HSE06 with spin–orbit coupling gives n-type carriers in C12H12CdCl2N2O2 in #2 a Seebeck coefficient (1e+18 cm⁻³ doping, 600 K) of -677 μV/K, a Seebeck coefficient (1e+19 cm⁻³ doping, 600 K) of -479 μV/K, a Seebeck coefficient (1e+20 cm⁻³ doping, 600 K) of -282 μV/K and a Seebeck coefficient (1e+21 cm⁻³ doping, 600 K) of -88 μV/K.
HSE06 with spin–orbit coupling gives holes in KSnSb in P63mc a Seebeck coefficient (1e+18 cm⁻³ doping, 600 K) of 447 μV/K, a Seebeck coefficient (1e+19 cm⁻³ doping, 600 K) of 265 μV/K and a Seebeck coefficient (1e+20 cm⁻³ doping, 600 K) of 113 μV/K.
r2SCAN with spin–orbit coupling predicts that n-type carriers in indium tin oxide (In2Sn2O7) in #227 has a Seebeck coefficient (1e+18 cm⁻³ doping, 600 K) of -370 μV/K, a Seebeck coefficient (1e+19 cm⁻³ doping, 600 K) of -184 μV/K and a Seebeck coefficient (1e+20 cm⁻³ doping, 600 K) of -57 μV/K.
r2SCAN with spin–orbit coupling gives n-type carriers in potassium copper zirconium sulfide (KCuZrS3) in #63 (remark: The undoped crystal's own electrons and holes change the coefficient by 10 μV/K or more up to 10¹⁹ per cm³ at 900 K, and the second set's often at heavier doping and lower temperature too. Those values hang on the gap, and on giving electrons and holes the same relaxation time. r2SCAN usually makes a gap too narrow. HSE06 gives these bands a gap of 1.49 eV) a Seebeck coefficient (1e+18 cm⁻³ doping, 600 K) of -696 μV/K, a Seebeck coefficient (1e+19 cm⁻³ doping, 600 K) of -504 μV/K, a Seebeck coefficient (1e+20 cm⁻³ doping, 600 K) of -306 μV/K and a Seebeck coefficient (1e+21 cm⁻³ doping, 600 K) of -109 μV/K.
r2SCAN with spin–orbit coupling gives n-type carriers in magnesium beryllium sulfide (MgBeS2) in #122 a Seebeck coefficient (1e+18 cm⁻³ doping, 600 K) of -470 μV/K, a Seebeck coefficient (1e+19 cm⁻³ doping, 600 K) of -275 μV/K and a Seebeck coefficient (1e+20 cm⁻³ doping, 600 K) of -108 μV/K.
r2SCAN with spin–orbit coupling gives n-type carriers in LaSeF in #194 a Seebeck coefficient (1e+18 cm⁻³ doping, 600 K) of -485 μV/K, a Seebeck coefficient (1e+19 cm⁻³ doping, 600 K) of -290 μV/K and a Seebeck coefficient (1e+20 cm⁻³ doping, 600 K) of -121 μV/K.
r2SCAN with spin–orbit coupling gives n-type carriers in cesium silver chloride (CsAgCl3) in #139 (remark: The undoped crystal's own electrons and holes change the coefficient by 10 μV/K or more up to 10²¹ per cm³ at 300 K, up to 10²¹ at 600 K and up to 10²¹ at 900 K, and the second set's often at heavier doping and lower temperature too. Those values hang on the overlap, and on giving electrons and holes the same relaxation time. r2SCAN can close a real gap. HSE06 gives these bands no gap) a Seebeck coefficient (1e+18 cm⁻³ doping, 600 K) of -15 μV/K, a Seebeck coefficient (1e+19 cm⁻³ doping, 600 K) of -15 μV/K, a Seebeck coefficient (1e+20 cm⁻³ doping, 600 K) of -16 μV/K and a Seebeck coefficient (1e+21 cm⁻³ doping, 600 K) of -15 μV/K.
r2SCAN with spin–orbit coupling predicts that electrons in Ag2HgSnSe2S2 in Fmm2 (remark: The undoped crystal's own electrons and holes change the coefficient by 10 μV/K or more up to 10¹⁸ per cm³ at 300 K, up to 10¹⁹ at 600 K and up to 10¹⁹ at 900 K, and the second set's often at heavier doping and lower temperature too. Those values hang on the gap, and on giving electrons and holes the same relaxation time. r2SCAN usually makes a gap too narrow. HSE06 gives these bands a gap of 0.59 eV) has a Seebeck coefficient (1e+18 cm⁻³ doping, 600 K) of -69 μV/K and a Seebeck coefficient (1e+19 cm⁻³ doping, 600 K) of -92 μV/K.
HSE06 with spin–orbit coupling predicts that electrons in CsLi2(NH2)3 in Cmcm has a Seebeck coefficient (1e+18 cm⁻³ doping, 600 K) of -489 μV/K, a Seebeck coefficient (1e+19 cm⁻³ doping, 600 K) of -294 μV/K and a Seebeck coefficient (1e+20 cm⁻³ doping, 600 K) of -122 μV/K.
r2SCAN with spin–orbit coupling gives electrons in LiGaW2O8 in P2/c (remark: The electrons are so heavy that they may hop rather than move in bands, which the calculation assumes) a Seebeck coefficient (1e+18 cm⁻³ doping, 600 K) of -778 μV/K, a Seebeck coefficient (1e+19 cm⁻³ doping, 600 K) of -580 μV/K, a Seebeck coefficient (1e+20 cm⁻³ doping, 600 K) of -382 μV/K and a Seebeck coefficient (1e+21 cm⁻³ doping, 600 K) of -186 μV/K.
HSE06 with spin–orbit coupling gives p-type transport in strontium gallium oxide (SrGa2O4) in #14 (remark: The holes are so heavy that they may hop rather than move in bands, which the calculation assumes) a Seebeck coefficient (1e+18 cm⁻³ doping, 600 K) of 744 μV/K, a Seebeck coefficient (1e+19 cm⁻³ doping, 600 K) of 545 μV/K, a Seebeck coefficient (1e+20 cm⁻³ doping, 600 K) of 346 μV/K and a Seebeck coefficient (1e+21 cm⁻³ doping, 600 K) of 132 μV/K.
r2SCAN with spin–orbit coupling gives p-type transport in Ruddlesden–Popper Cs2SnI2Cl2 a Seebeck coefficient (1e+18 cm⁻³ doping, 600 K) of 489 μV/K, a Seebeck coefficient (1e+19 cm⁻³ doping, 600 K) of 291 μV/K and a Seebeck coefficient (1e+20 cm⁻³ doping, 600 K) of 102 μV/K.
HSE06 hybrid DFT gives p-type transport in SmBi2O4Cl in #123 a Seebeck coefficient (1e+18 cm⁻³ doping, 600 K) of 672 μV/K, a Seebeck coefficient (1e+19 cm⁻³ doping, 600 K) of 474 μV/K, a Seebeck coefficient (1e+20 cm⁻³ doping, 600 K) of 280 μV/K and a Seebeck coefficient (1e+21 cm⁻³ doping, 600 K) of 122 μV/K.
HSE06 with spin–orbit coupling gives electrons in HgTeO3 in P-1 a Seebeck coefficient (1e+18 cm⁻³ doping, 600 K) of -660 μV/K, a Seebeck coefficient (1e+19 cm⁻³ doping, 600 K) of -462 μV/K, a Seebeck coefficient (1e+20 cm⁻³ doping, 600 K) of -268 μV/K and a Seebeck coefficient (1e+21 cm⁻³ doping, 600 K) of -98 μV/K.
HSE06 with spin–orbit coupling predicts that p-type transport in LiYSiO4 in #14 has a Seebeck coefficient (1e+18 cm⁻³ doping, 600 K) of 734 μV/K, a Seebeck coefficient (1e+19 cm⁻³ doping, 600 K) of 536 μV/K, a Seebeck coefficient (1e+20 cm⁻³ doping, 600 K) of 340 μV/K and a Seebeck coefficient (1e+21 cm⁻³ doping, 600 K) of 162 μV/K.
HSE06 with spin–orbit coupling gives p-type transport in BaSbO(BO3) in #62 a Seebeck coefficient (1e+18 cm⁻³ doping, 600 K) of 786 μV/K, a Seebeck coefficient (1e+19 cm⁻³ doping, 600 K) of 587 μV/K, a Seebeck coefficient (1e+20 cm⁻³ doping, 600 K) of 388 μV/K and a Seebeck coefficient (1e+21 cm⁻³ doping, 600 K) of 186 μV/K.
HSE06 with spin–orbit coupling gives p-type transport in UB2O6 in #15 a Seebeck coefficient (1e+18 cm⁻³ doping, 600 K) of 770 μV/K, a Seebeck coefficient (1e+19 cm⁻³ doping, 600 K) of 571 μV/K, a Seebeck coefficient (1e+20 cm⁻³ doping, 600 K) of 374 μV/K and a Seebeck coefficient (1e+21 cm⁻³ doping, 600 K) of 182 μV/K.
r2SCAN with spin–orbit coupling gives p-type transport in ordered GaAs0.875P0.125 in #216 a Seebeck coefficient (1e+18 cm⁻³ doping, 600 K) of 553 μV/K, a Seebeck coefficient (1e+19 cm⁻³ doping, 600 K) of 357 μV/K, a Seebeck coefficient (1e+20 cm⁻³ doping, 600 K) of 184 μV/K and a Seebeck coefficient (1e+21 cm⁻³ doping, 600 K) of 76 μV/K.
r2SCAN with spin–orbit coupling predicts that n-type carriers in RhSbO4 in #109 (remark: The undoped crystal's own electrons and holes change the coefficient by 10 μV/K or more up to 10¹⁹ per cm³ at 900 K, and the second set's often at heavier doping and lower temperature too. Those values hang on the gap, and on giving electrons and holes the same relaxation time. r2SCAN usually makes a gap too narrow. HSE06 gives these bands a gap of 1.98 eV) has a Seebeck coefficient (1e+18 cm⁻³ doping, 600 K) of -487 μV/K, a Seebeck coefficient (1e+19 cm⁻³ doping, 600 K) of -296 μV/K, a Seebeck coefficient (1e+20 cm⁻³ doping, 600 K) of -127 μV/K and a Seebeck coefficient (1e+21 cm⁻³ doping, 600 K) of -88 μV/K.
HSE06 with spin–orbit coupling predicts that p-type transport in yttrium scandium oxide (YScO3) in #148 has a Seebeck coefficient (1e+18 cm⁻³ doping, 600 K) of 870 μV/K, a Seebeck coefficient (1e+19 cm⁻³ doping, 600 K) of 672 μV/K, a Seebeck coefficient (1e+20 cm⁻³ doping, 600 K) of 473 μV/K and a Seebeck coefficient (1e+21 cm⁻³ doping, 600 K) of 275 μV/K.
r2SCAN with spin–orbit coupling predicts that p-type transport in magnesium zinc tin selenide (MgZnSnSe4) in #82 has a Seebeck coefficient (1e+18 cm⁻³ doping, 600 K) of 651 μV/K, a Seebeck coefficient (1e+19 cm⁻³ doping, 600 K) of 454 μV/K, a Seebeck coefficient (1e+20 cm⁻³ doping, 600 K) of 268 μV/K and a Seebeck coefficient (1e+21 cm⁻³ doping, 600 K) of 120 μV/K.
r2SCAN with spin–orbit coupling gives p-type transport in B1 CdS (remark: The undoped crystal's own electrons and holes change the coefficient by 10 μV/K or more up to 10¹⁸ per cm³ at 600 K and up to 10¹⁹ at 900 K, and the second set's often at heavier doping and lower temperature too. Those values, of which some even have their sign reversed, hang on the gap, and on giving electrons and holes the same relaxation time. r2SCAN usually makes a gap too narrow. HSE06 gives these bands a gap of 1.23 eV) a Seebeck coefficient (1e+18 cm⁻³ doping, 600 K) of 728 μV/K, a Seebeck coefficient (1e+19 cm⁻³ doping, 600 K) of 606 μV/K, a Seebeck coefficient (1e+20 cm⁻³ doping, 600 K) of 409 μV/K and a Seebeck coefficient (1e+21 cm⁻³ doping, 600 K) of 210 μV/K.
r2SCAN with spin–orbit coupling gives n-type carriers in YSi3N5 in #19 a Seebeck coefficient (1e+18 cm⁻³ doping, 600 K) of -782 μV/K, a Seebeck coefficient (1e+19 cm⁻³ doping, 600 K) of -584 μV/K, a Seebeck coefficient (1e+20 cm⁻³ doping, 600 K) of -386 μV/K and a Seebeck coefficient (1e+21 cm⁻³ doping, 600 K) of -189 μV/K.
HSE06 with spin–orbit coupling gives p-type transport in brannerite-type MgV2O6 a Seebeck coefficient (1e+18 cm⁻³ doping, 600 K) of 786 μV/K, a Seebeck coefficient (1e+19 cm⁻³ doping, 600 K) of 587 μV/K, a Seebeck coefficient (1e+20 cm⁻³ doping, 600 K) of 389 μV/K and a Seebeck coefficient (1e+21 cm⁻³ doping, 600 K) of 195 μV/K.